DFT results

1. chalcopyrite ZnSnN2, conduction electrons: r2SCAN with spin–orbit coupling (remark: The undoped crystal's own electrons and holes change the coefficient by 10 μV/K or more up to 10¹⁸ per cm³ at 600 K and up to 10¹⁸ at 900 K, and the second set's often at heavier doping and lower temperature too. Those values hang on the gap, and on giving electrons and holes the same relaxation time. r2SCAN usually makes a gap too narrow. HSE06 gives these bands a gap of 1.18 eV) thermoelectric power at 600 K and a carrier density of 1e+18 cm⁻³ -220 μV/K, thermoelectric power at 600 K and a carrier density of 1e+19 cm⁻³ -100 μV/K
2. SiAsSe (space group Pnna, no. 52), conduction electrons: r2SCAN with spin–orbit coupling thermoelectric power at 600 K and a carrier density of 1e+18 cm⁻³ -720 μV/K, thermoelectric power at 600 K and a carrier density of 1e+19 cm⁻³ -522 μV/K, thermoelectric power at 600 K and a carrier density of 1e+20 cm⁻³ -325 μV/K, thermoelectric power at 600 K and a carrier density of 1e+21 cm⁻³ -133 μV/K
3. Sr3Al2Ge4 (space group C2/m, no. 12), positive charge carriers (holes): r2SCAN with spin–orbit coupling (remark: The undoped crystal's own electrons and holes change the coefficient by 10 μV/K or more up to 10¹⁹ per cm³ at 300 K, up to 10²⁰ at 600 K and up to 10²⁰ at 900 K, and the second set's often at heavier doping and lower temperature too. Those values, of which some even have their sign reversed, hang on the overlap, and on giving electrons and holes the same relaxation time. r2SCAN can close a real gap. HSE06 gives these bands no gap) thermoelectric power at 600 K and a carrier density of 1e+18 cm⁻³ -4 μV/K, thermoelectric power at 600 K and a carrier density of 1e+19 cm⁻³ 10 μV/K, thermoelectric power at 600 K and a carrier density of 1e+20 cm⁻³ 86 μV/K, thermoelectric power at 600 K and a carrier density of 1e+21 cm⁻³ 56 μV/K
4. Li3AuO3 (space group P42/mnm, no. 136), positive charge carriers (holes): r2SCAN with spin–orbit coupling thermoelectric power at 600 K and a carrier density of 1e+18 cm⁻³ 759 μV/K, thermoelectric power at 600 K and a carrier density of 1e+19 cm⁻³ 561 μV/K, thermoelectric power at 600 K and a carrier density of 1e+20 cm⁻³ 363 μV/K, thermoelectric power at 600 K and a carrier density of 1e+21 cm⁻³ 172 μV/K
5. α-Bi(SeO3)Cl, conduction electrons: r2SCAN with spin–orbit coupling thermoelectric power at 600 K and a carrier density of 1e+18 cm⁻³ -734 μV/K, thermoelectric power at 600 K and a carrier density of 1e+19 cm⁻³ -536 μV/K, thermoelectric power at 600 K and a carrier density of 1e+20 cm⁻³ -339 μV/K, thermoelectric power at 600 K and a carrier density of 1e+21 cm⁻³ -151 μV/K
6. Ba2Bi2O2Se3 (space group C2/m, no. 12), positive charge carriers (holes): r2SCAN with spin–orbit coupling (remark: The undoped crystal's own electrons and holes change the coefficient by 10 μV/K or more up to 10¹⁸ per cm³ at 900 K, and the second set's often at heavier doping and lower temperature too. Those values hang on the gap, and on giving electrons and holes the same relaxation time. r2SCAN usually makes a gap too narrow. HSE06 gives these bands a gap of 1.42 eV) thermoelectric power at 600 K and a carrier density of 1e+18 cm⁻³ 604 μV/K, thermoelectric power at 600 K and a carrier density of 1e+19 cm⁻³ 408 μV/K, thermoelectric power at 600 K and a carrier density of 1e+20 cm⁻³ 223 μV/K, thermoelectric power at 600 K and a carrier density of 1e+21 cm⁻³ 79 μV/K
7. ZnH4C4O4 (space group C2/c, no. 15), conduction electrons: HSE06 with spin–orbit coupling thermoelectric power at 600 K and a carrier density of 1e+18 cm⁻³ -798 μV/K, thermoelectric power at 600 K and a carrier density of 1e+19 cm⁻³ -599 μV/K, thermoelectric power at 600 K and a carrier density of 1e+20 cm⁻³ -401 μV/K, thermoelectric power at 600 K and a carrier density of 1e+21 cm⁻³ -203 μV/K
8. YCd4O(BO3)3 (space group Cm, no. 8), positive charge carriers (holes): HSE06 with spin–orbit coupling thermoelectric power at 600 K and a carrier density of 1e+18 cm⁻³ 740 μV/K, thermoelectric power at 600 K and a carrier density of 1e+19 cm⁻³ 541 μV/K, thermoelectric power at 600 K and a carrier density of 1e+20 cm⁻³ 344 μV/K, thermoelectric power at 600 K and a carrier density of 1e+21 cm⁻³ 154 μV/K
9. Cd2Ru(CN)6 (space group P-31m, no. 162), conduction electrons: HSE06 with spin–orbit coupling thermoelectric power at 600 K and a carrier density of 1e+18 cm⁻³ -569 μV/K, thermoelectric power at 600 K and a carrier density of 1e+19 cm⁻³ -373 μV/K, thermoelectric power at 600 K and a carrier density of 1e+20 cm⁻³ -194 μV/K, thermoelectric power at 600 K and a carrier density of 1e+21 cm⁻³ -103 μV/K
10. Hf2Pt2AlSb (space group I-42d, no. 122), conduction electrons: HSE06 with spin–orbit coupling thermoelectric power at 600 K and a carrier density of 1e+18 cm⁻³ -627 μV/K, thermoelectric power at 600 K and a carrier density of 1e+19 cm⁻³ -430 μV/K, thermoelectric power at 600 K and a carrier density of 1e+20 cm⁻³ -247 μV/K, thermoelectric power at 600 K and a carrier density of 1e+21 cm⁻³ -96 μV/K
11. monoclinic GeAs, conduction electrons: HSE06 with spin–orbit coupling thermoelectric power at 600 K and a carrier density of 1e+18 cm⁻³ -571 μV/K, thermoelectric power at 600 K and a carrier density of 1e+19 cm⁻³ -383 μV/K, thermoelectric power at 600 K and a carrier density of 1e+20 cm⁻³ -222 μV/K, thermoelectric power at 600 K and a carrier density of 1e+21 cm⁻³ -93 μV/K
12. SiAsSe3 (space group R-3, no. 148), conduction electrons: r2SCAN with spin–orbit coupling thermoelectric power at 600 K and a carrier density of 1e+18 cm⁻³ -669 μV/K, thermoelectric power at 600 K and a carrier density of 1e+19 cm⁻³ -471 μV/K, thermoelectric power at 600 K and a carrier density of 1e+20 cm⁻³ -277 μV/K, thermoelectric power at 600 K and a carrier density of 1e+21 cm⁻³ -109 μV/K
13. AgCuIn2S4 (space group I-4, no. 82), positive charge carriers (holes): HSE06 with spin–orbit coupling thermoelectric power at 600 K and a carrier density of 1e+18 cm⁻³ 702 μV/K, thermoelectric power at 600 K and a carrier density of 1e+19 cm⁻³ 504 μV/K, thermoelectric power at 600 K and a carrier density of 1e+20 cm⁻³ 308 μV/K, thermoelectric power at 600 K and a carrier density of 1e+21 cm⁻³ 131 μV/K
14. pilsenite (Bi4Te3) (space group R-3m), holes: r2SCAN with spin–orbit coupling (remark: The undoped crystal's own electrons and holes change the coefficient by 10 μV/K or more up to 10¹⁹ per cm³ at 300 K, up to 10²⁰ at 600 K and up to 10²⁰ at 900 K, and the second set's often at heavier doping and lower temperature too. Those values, of which some even have their sign reversed, hang on the overlap, and on giving electrons and holes the same relaxation time. r2SCAN can close a real gap) thermoelectric power at 600 K and a carrier density of 1e+18 cm⁻³ -72 μV/K, thermoelectric power at 600 K and a carrier density of 1e+19 cm⁻³ -57 μV/K, thermoelectric power at 600 K and a carrier density of 1e+20 cm⁻³ 79 μV/K
15. Ba3YRhO6 (space group R-3c, no. 167), positive charge carriers (holes): HSE06 with spin–orbit coupling (remark: The holes are so heavy that they may hop rather than move in bands, which the calculation assumes) thermoelectric power at 600 K and a carrier density of 1e+18 cm⁻³ 806 μV/K, thermoelectric power at 600 K and a carrier density of 1e+19 cm⁻³ 608 μV/K, thermoelectric power at 600 K and a carrier density of 1e+20 cm⁻³ 410 μV/K, thermoelectric power at 600 K and a carrier density of 1e+21 cm⁻³ 214 μV/K
16. C10H14CuIS2 (space group C2/m, no. 12), conduction electrons: r2SCAN with spin–orbit coupling thermoelectric power at 600 K and a carrier density of 1e+18 cm⁻³ -714 μV/K, thermoelectric power at 600 K and a carrier density of 1e+19 cm⁻³ -515 μV/K, thermoelectric power at 600 K and a carrier density of 1e+20 cm⁻³ -317 μV/K, thermoelectric power at 600 K and a carrier density of 1e+21 cm⁻³ -115 μV/K
17. K4P3 (space group Cmcm), electrons: r2SCAN with spin–orbit coupling (remark: The undoped crystal's own electrons and holes change the coefficient by 10 μV/K or more up to 10²⁰ per cm³ at 300 K, up to 10²¹ at 600 K and up to 10²¹ at 900 K, and the second set's often at heavier doping and lower temperature too. Those values, of which some even have their sign reversed, hang on the overlap, and on giving electrons and holes the same relaxation time. r2SCAN can close a real gap. HSE06 gives these bands no gap) thermoelectric power at 600 K and a carrier density of 1e+20 cm⁻³ 3 μV/K, thermoelectric power at 600 K and a carrier density of 1e+21 cm⁻³ 6 μV/K
18. Li2Ga2GeS6 (space group Fdd2, no. 43), positive charge carriers (holes): HSE06 with spin–orbit coupling thermoelectric power at 600 K and a carrier density of 1e+18 cm⁻³ 661 μV/K, thermoelectric power at 600 K and a carrier density of 1e+19 cm⁻³ 464 μV/K, thermoelectric power at 600 K and a carrier density of 1e+20 cm⁻³ 275 μV/K, thermoelectric power at 600 K and a carrier density of 1e+21 cm⁻³ 122 μV/K
19. CdBe2Se3 (space group Fdd2, no. 43), positive charge carriers (holes): r2SCAN with spin–orbit coupling thermoelectric power at 600 K and a carrier density of 1e+18 cm⁻³ 600 μV/K, thermoelectric power at 600 K and a carrier density of 1e+19 cm⁻³ 404 μV/K, thermoelectric power at 600 K and a carrier density of 1e+20 cm⁻³ 222 μV/K, thermoelectric power at 600 K and a carrier density of 1e+21 cm⁻³ 80 μV/K
20. CaSn5Se6 (space group C2/m, no. 12), conduction electrons: r2SCAN with spin–orbit coupling (remark: The undoped crystal's own electrons and holes change the coefficient by 10 μV/K or more up to 10¹⁹ per cm³ at 600 K and up to 10¹⁹ at 900 K, and the second set's often at heavier doping and lower temperature too. Those values hang on the gap, and on giving electrons and holes the same relaxation time. r2SCAN usually makes a gap too narrow. HSE06 gives these bands a gap of 0.35 eV) thermoelectric power at 600 K and a carrier density of 1e+18 cm⁻³ -116 μV/K, thermoelectric power at 600 K and a carrier density of 1e+19 cm⁻³ -285 μV/K, thermoelectric power at 600 K and a carrier density of 1e+20 cm⁻³ -154 μV/K, thermoelectric power at 600 K and a carrier density of 1e+21 cm⁻³ -53 μV/K
21. AgBiMo2O8 (space group I-4, no. 82), positive charge carriers (holes): HSE06 with spin–orbit coupling (remark: The holes are so heavy that they may hop rather than move in bands, which the calculation assumes) thermoelectric power at 600 K and a carrier density of 1e+18 cm⁻³ 824 μV/K, thermoelectric power at 600 K and a carrier density of 1e+19 cm⁻³ 626 μV/K, thermoelectric power at 600 K and a carrier density of 1e+20 cm⁻³ 428 μV/K, thermoelectric power at 600 K and a carrier density of 1e+21 cm⁻³ 230 μV/K
22. La2CuSbS5 (space group Ima2, no. 46), positive charge carriers (holes): HSE06 with spin–orbit coupling thermoelectric power at 600 K and a carrier density of 1e+18 cm⁻³ 736 μV/K, thermoelectric power at 600 K and a carrier density of 1e+19 cm⁻³ 538 μV/K, thermoelectric power at 600 K and a carrier density of 1e+20 cm⁻³ 343 μV/K, thermoelectric power at 600 K and a carrier density of 1e+21 cm⁻³ 164 μV/K
23. Sn2WO5 (space group P21/c, no. 14), positive charge carriers (holes): r2SCAN with spin–orbit coupling thermoelectric power at 600 K and a carrier density of 1e+18 cm⁻³ 746 μV/K, thermoelectric power at 600 K and a carrier density of 1e+19 cm⁻³ 547 μV/K, thermoelectric power at 600 K and a carrier density of 1e+20 cm⁻³ 349 μV/K, thermoelectric power at 600 K and a carrier density of 1e+21 cm⁻³ 154 μV/K
24. HgBeTe2 (space group Cm, no. 8), positive charge carriers (holes): r2SCAN with spin–orbit coupling (remark: The undoped crystal's own electrons and holes change the coefficient by 10 μV/K or more up to 10¹⁸ per cm³ at 900 K, and the second set's often at heavier doping and lower temperature too. Those values hang on the gap, and on giving electrons and holes the same relaxation time. r2SCAN usually makes a gap too narrow. HSE06 gives these bands a gap of 1.37 eV) thermoelectric power at 600 K and a carrier density of 1e+18 cm⁻³ 475 μV/K, thermoelectric power at 600 K and a carrier density of 1e+19 cm⁻³ 285 μV/K, thermoelectric power at 600 K and a carrier density of 1e+20 cm⁻³ 137 μV/K, thermoelectric power at 600 K and a carrier density of 1e+21 cm⁻³ 56 μV/K
25. CdZnS2 (space group Pna21), holes: r2SCAN with spin–orbit coupling thermoelectric power at 600 K and a carrier density of 1e+18 cm⁻³ 679 μV/K, thermoelectric power at 600 K and a carrier density of 1e+19 cm⁻³ 481 μV/K, thermoelectric power at 600 K and a carrier density of 1e+20 cm⁻³ 288 μV/K, thermoelectric power at 600 K and a carrier density of 1e+21 cm⁻³ 120 μV/K
26. CaCl2·2H2O (space group Pbcn, no. 60), conduction electrons: HSE06 with spin–orbit coupling thermoelectric power at 600 K and a carrier density of 1e+18 cm⁻³ -481 μV/K, thermoelectric power at 600 K and a carrier density of 1e+19 cm⁻³ -286 μV/K, thermoelectric power at 600 K and a carrier density of 1e+20 cm⁻³ -116 μV/K
27. CaTiN2 (space group Pmmn), holes: HSE06 with spin–orbit coupling thermoelectric power at 600 K and a carrier density of 1e+18 cm⁻³ 568 μV/K, thermoelectric power at 600 K and a carrier density of 1e+19 cm⁻³ 373 μV/K, thermoelectric power at 600 K and a carrier density of 1e+20 cm⁻³ 203 μV/K, thermoelectric power at 600 K and a carrier density of 1e+21 cm⁻³ 89 μV/K
28. Zn5In2S8 (space group I-4m2, no. 119), positive charge carriers (holes): HSE06 with spin–orbit coupling thermoelectric power at 600 K and a carrier density of 1e+18 cm⁻³ 712 μV/K, thermoelectric power at 600 K and a carrier density of 1e+19 cm⁻³ 514 μV/K, thermoelectric power at 600 K and a carrier density of 1e+20 cm⁻³ 319 μV/K, thermoelectric power at 600 K and a carrier density of 1e+21 cm⁻³ 140 μV/K
29. Sr3Ta2O8 (space group C2/c, no. 15), positive charge carriers (holes): r2SCAN with spin–orbit coupling (remark: The holes are so heavy that they may hop rather than move in bands, which the calculation assumes) thermoelectric power at 600 K and a carrier density of 1e+18 cm⁻³ 777 μV/K, thermoelectric power at 600 K and a carrier density of 1e+19 cm⁻³ 579 μV/K, thermoelectric power at 600 K and a carrier density of 1e+20 cm⁻³ 380 μV/K, thermoelectric power at 600 K and a carrier density of 1e+21 cm⁻³ 177 μV/K
30. Ca2GaAlO5 (space group Ima2, no. 46), conduction electrons: r2SCAN with spin–orbit coupling thermoelectric power at 600 K and a carrier density of 1e+18 cm⁻³ -484 μV/K, thermoelectric power at 600 K and a carrier density of 1e+19 cm⁻³ -289 μV/K, thermoelectric power at 600 K and a carrier density of 1e+20 cm⁻³ -118 μV/K
31. Li2PtH6 (space group Fm-3m, no. 225), conduction electrons: HSE06 with spin–orbit coupling thermoelectric power at 600 K and a carrier density of 1e+18 cm⁻³ -561 μV/K, thermoelectric power at 600 K and a carrier density of 1e+19 cm⁻³ -364 μV/K, thermoelectric power at 600 K and a carrier density of 1e+20 cm⁻³ -178 μV/K, thermoelectric power at 600 K and a carrier density of 1e+21 cm⁻³ -51 μV/K
32. BaCuGaF6 (space group C2, no. 5), positive charge carriers (holes): r2SCAN with spin–orbit coupling (remark: The holes are so heavy that they may hop rather than move in bands, which the calculation assumes) thermoelectric power at 600 K and a carrier density of 1e+18 cm⁻³ 810 μV/K, thermoelectric power at 600 K and a carrier density of 1e+19 cm⁻³ 612 μV/K, thermoelectric power at 600 K and a carrier density of 1e+20 cm⁻³ 413 μV/K, thermoelectric power at 600 K and a carrier density of 1e+21 cm⁻³ 210 μV/K